rhombohedral Bi<sub>3</sub>Mg<sub>2</sub>Nb<sub>3</sub>O<sub>14</sub> (R-3m) by HSE -> calculated E<sub>g</sub>^dir 3.44 eV, calculated E<sub>g</sub>^SOC 2.85 eV, calculated lowest direct bandgap including spin-orbit interaction 2.85 eV
trigonal AgSb(PO<sub>4</sub>)<sub>2</sub> (P-3), electrons by HSE06 with spin–orbit coupling -> absolute Seebeck coefficient S(T = 300 K) at doping level N = 1e+18 cm⁻³ -418 μV K⁻¹, absolute Seebeck coefficient S(T = 300 K) at doping level N = 1e+19 cm⁻³ -226 μV K⁻¹, absolute Seebeck coefficient S(T = 300 K) at doping level N = 1e+20 cm⁻³ -76 μV K⁻¹
tetragonal La<sub>2</sub>FeIr<sub>3</sub>P<sub>4</sub> (P-4m2) by r²SCAN -> Bader volume averaged over La sites 19.3 Å^3, Bader volume averaged over Fe sites 12.2 Å^3, Bader volume averaged over Ir sites 19.2 Å^3, Bader volume averaged over P sites 15.5 Å^3
rhombohedral Ga<sub>4</sub>AlN<sub>2</sub>As<sub>3</sub> (R3m), biaxially strained by +1% in the (0001) plane by r²SCAN -> out-of-plane strain ε<sub>⊥</sub> for the (0001) orientation -0.478 %
orthorhombic Zn<sub>3</sub>Ti<sub>2</sub>O<sub>7</sub> (Cmc2<sub>1</sub>) by r²SCAN -> Ti–O nearest-neighbor distance 1.88 Å, Zn–O nearest-neighbor distance 1.97 Å
MgRh3B2 (P6/mmm) by r²SCAN -> N(E<sub>F</sub>) 0.17 per eV per atom
tetragonal V<sub>4</sub>W<sub>3</sub>Mo<sub>4</sub> (I4/mmm) by r²SCAN -> reflectivity (450 nm) 57 %, reflectivity (550 nm) 57 %, reflectivity (633 nm) 59 %, reflectivity (650 nm) 60 %
monoclinic NiBi<sub>3</sub>Te (P2<sub>1</sub>/m) by r²SCAN+rVV10 -> unscreened Drude plasma frequency ħω_p 3.35 eV, minimum unscreened plasma energy over polarizations 1.93 eV, lowest plasmon energy 15.93 eV, opaque-surface solar absorptance α<sub>sol</sub> 43 %, luminous transmittance of a 10 nm thick film 17 %, spectral width of the hyperbolic regime 0.00 eV
Pna21 BeSiN2(100) on P42/mnm TiO2(100) by r²SCAN+rVV10 -> interface separation energy 2.43 J/m^2, shortest nearest-neighbour distance across the interface 1.65 Å, interface dipole potential -0.477 eV
cubic Cs<sub>2</sub>AgPdF<sub>6</sub> (Fm-3m) by r²SCAN -> F 2p orbital occupancy per atom 5.7, occupied F 2p band center relative to the Fermi level -4.16 eV
orthorhombic BaPdH<sub>4</sub> (Cmcm) by r²SCAN -> reflectivity (450 nm) 19 %, reflectivity (550 nm) 35 %, reflectivity (633 nm) 42 %, reflectivity (650 nm) 43 %
hexagonal Hf<sub>4</sub>GeC<sub>3</sub> (P6<sub>3</sub>/mmc) by r²SCAN -> intraband plasma frequency 4.63 eV, rms Fermi velocity ⟨v_F²⟩^(1/2) 7.15 ×10⁵ m/s, resistivity–mean free path product (ρλ) 17.2 ×10⁻¹⁶ Ω m², ω<sub>p</sub>,min 4.35 eV, ω<sub>p</sub>,max 4.76 eV, resistivity–mean free path product along the best axis 16.3 ×10⁻¹⁶ Ω m²
β-Ge<sub>3</sub>N<sub>4</sub> by r²SCAN -> lowest ω<sub>opt</sub>(Γ) (< 0 if imaginary) 112.3 1/cm
monoclinic Ti<sub>2</sub>SnO<sub>6</sub> (C2/m) by r²SCAN -> elastic shear modulus 79 GPa, E-modulus 207 GPa
tetragonal Ta<sub>5</sub>RuGe<sub>2</sub> (P-4m2) by GGA-PBEsol -> B<sub>0</sub> 219 GPa
Y<sub>5</sub>Si<sub>3</sub>(10-10) (P6<sub>3</sub>/mcm)/Cu(110) (Fm-3m) interface, fit 2 by r²SCAN+rVV10 -> interface separation energy 3.06 J/m^2, shortest nearest-neighbour distance across the interface 2.55 Å, work function difference (Y<sub>5</sub>Si<sub>3</sub> minus Cu) -1.52 eV
cubic NaBa<sub>4</sub>Sb<sub>3</sub>O<sub>12</sub> (Im-3m), Na-on-Ba antisite (Na<sub>Ba</sub>), under the most favorable growth conditions for the defect by r²SCAN with HSE06 band edges (remark: further charges may be stable) -> defect formation energy at the valence band maximum (q = +1) 2.57 eV, defect formation energy at the valence band maximum (q = 0) 2.26 eV, defect formation energy at the valence band maximum (q = -1) 3.06 eV
monoclinic Eu<sub>2</sub>BN<sub>2</sub>I (P2<sub>1</sub>/m), 151Eu Mössbauer spectrum by r²SCAN -> ⟨δ⟩ relative to EuF<sub>3</sub> -11.2 mm/s
orthorhombic Sc<sub>2</sub>Au<sub>4</sub>Al<sub>3</sub> (Cmce) by r²SCAN -> cell volume per atom 18 Å³/atom
monoclinic CaSe<sub>2</sub>O<sub>5</sub> (C2/c) by HSE -> calculated E<sub>g</sub> (direct) 4.865 eV
trigonal Cr<sub>2</sub>SeS<sub>3</sub> (P3m1), absolute temperature 600 K by r²SCAN+rVV10 -> lattice thermal conductivity κ<sub>L</sub> of an individual 100 nm crystallite along the a axis 17 W/m-K, lattice thermal conductivity along the b axis within a single 100 nm grain 17 W/m-K, κ<sub>L</sub> along c in a single 100 nm grain 0.33 W/m-K
cubic GaAl<sub>3</sub>N<sub>4</sub> (P-43m), biaxially strained by -0.75% in the (001) plane by LAK -> cell volume per atom 11 Å³/atom
monoclinic Ca<sub>2</sub>NpMoO<sub>6</sub> (P2<sub>1</sub>/c) by r²SCAN+U -> m<sub>h</sub> at 16° to [100] 8.3 m_0, m* of holes at 16° from the normal to (001) 9.1 m_0, m<sub>h</sub>* along b 14 m_0
Ir6In2B (Fm-3m) by r²SCAN -> D<sub>calc</sub> 17.59 g cm⁻³, E<sub>compound</sub> − E<sub>competing</sub> phases 36 meV per atom, cohesive energy 6.12 eV atom⁻¹, Fermi-level density of states 0.63 per eV per atom